Simulation summary

BaPb3 [Pm-3m] was studied in DFT (r2SCAN), where its unit cell volume equals 133.3 Å³, its number of atoms in the cell equals 4 and its volume per atom equals 33.31 Å³.

TlPb2ScS4 [R-3m] was studied in r2SCAN+rVV10, where its unit cell volume (hexagonal axes, 24 atoms) equals 601.0 Å³ and its volume per atom equals 25.04 Å³.

LaB4 [P4/mbm] was studied in r2SCANh, where its unit cell volume equals 223.8 Å³ and its number of atoms in the cell equals 20.

RuOF2 [C2/c] was studied in DFT (r2SCAN), where its unit cell volume (Z = 4) equals 199.2 Å³.

CdZnSe2 [P-4m2] was studied in DFT (PBE), where its unit cell volume equals 107.1 Å³, its number of formula units Z equals 1 and its volume per atom equals 26.77 Å³.

Within DFT (r2SCAN), BaPtH4 [Immm] is found to have a unit cell volume of 170.8 Å³ and a number of atoms in the cell of 12.

Within PET-OMAD-S (machine-learned potential), ordered Ta0.5Nb0.5N [P31m] is found to have a unit cell volume of 135.3 Å³ and a number of atoms in the cell of 12.

KBaV2O6 [Fm-3m] was studied in PET-OMat-S (machine-learned potential), where its unit cell volume (40 atoms) equals 483.9 Å³ and its volume per atom equals 12.10 Å³.

Within DFT (r2SCAN), La3AlO [Pm-3m] is found to have a unit cell volume of 127.8 Å³ and a number of formula units Z of 1.

Within PBEsol+D3(BJ), H4SnNCl3 [R3] (remark: doubtful: it relaxed to a cell whose proportions differ from the given one's by over 8%) is found to have a unit cell volume (hexagonal axes) of 471.5 Å³ and a number of formula units Z of 3.

HfZrPd4Zn2 [P4/mmm] was studied in DFT (r2SCAN), where its unit cell volume equals 129.2 Å³ and its number of formula units Z equals 1.

B3 CaTe was studied in r2SCAN+rVV10, where its unit cell volume (Z = 4) equals 349.6 Å³.

Within DFT (r2SCAN), KAuHg [Pnma] is found to have a unit cell volume of 331.4 Å³, a number of atoms in the cell of 12 and a volume per atom of 27.62 Å³.

WNi2Si3 [Pmc21] was studied in PET-OMAD-S (machine-learned potential), where its unit cell volume equals 152.3 Å³ and its number of atoms in the cell equals 12.

Within mBEEF, CdIr3 [Imm2] is found to have a unit cell volume (8 atoms) of 117.7 Å³.

Within DFT (PBEsol), LaIn3Bi2 [C2/c] is found to have a unit cell volume (Z = 4) of 673.0 Å³.

Within DFT (PBEsol), ZrCu2Zn [Fm-3m] is found to have a unit cell volume of 230.2 Å³ and a number of atoms in the cell of 16.

Within DFT (r2SCAN), Zr2CoNi3Ge3 [Amm2] is found to have a unit cell volume of 254.8 Å³ and a number of formula units Z of 2.

Within HISS+SOC, KAuBr2 [P63/mmc] is found to have a unit cell volume of 361.9 Å³ and a number of atoms in the cell of 8.

SrNdGaGeO6 [P21] was studied in DFT (r2SCAN), where its unit cell volume equals 225.4 Å³, its number of atoms in the cell equals 20 and its volume per atom equals 11.27 Å³.

AlCl3 [C2/m] was studied in vdW-DF3-opt2, where its unit cell volume (Z = 4) equals 350.4 Å³.

Within DFT (PBEsol), UCo2Ni2In [Imm2] is found to have a unit cell volume of 162.9 Å³ and a number of atoms in the cell of 12.

Within DFT (r2SCAN), SrPd2SnSb [P4/nmm] is found to have a unit cell volume (Z = 2) of 231.4 Å³.

ordered HgTe0.5S0.5 [P-4m2] was studied in PBEsol+D3, where its unit cell volume (4 atoms) equals 115.4 Å³.

ZrSiO4 [R-3m] was studied in WC, where its unit cell volume (hexagonal axes) equals 820.9 Å³ and its number of formula units Z equals 6.

Within DFT (r2SCAN), Sc3V15C13 [P2/m] is found to have a unit cell volume (Z = 2) of 662.2 Å³ and a volume per atom of 10.68 Å³.

Within DFT (r2SCAN), La18Pd15ZnSn14 [Amm2] is found to have a unit cell volume (96 atoms) of 2468 Å³.

Cu5In [P-62m] was studied in vdW-DF3-opt1, where its unit cell volume equals 77.09 Å³ and its number of atoms in the cell equals 6.

Zn2B2O5 [P-1] was studied in DFT (r2SCAN), where its unit cell volume (Z = 2) equals 173.3 Å³.

LiPt7 [Fm-3m] was studied in DFT (PBEsol), where its unit cell volume equals 464.2 Å³ and its number of atoms in the cell equals 32.

Within DFT (r2SCAN), NaPbLaO4 [Pmc21] is found to have a unit cell volume of 206.9 Å³ and a number of atoms in the cell of 14.

TiVGa [Cmcm] was studied in DFT (PBE), where its unit cell volume (Z = 8) equals 368.2 Å³.